Computed values

1. HfSiS(001)/AlInP2(100) [zincblende (110)] interface, fit 2: r²SCAN+rVV10 (remark: this method failed a lab check: work of separation) work of separation 0.269 J m-2
2. KCe(SO4)2·H2O in P2_1/c, #14: r²SCAN+U opposite-spin valence band edge below the VBM 2.31 eV, energy of the other spin channel's band edge above the conduction band minimum 0.88 eV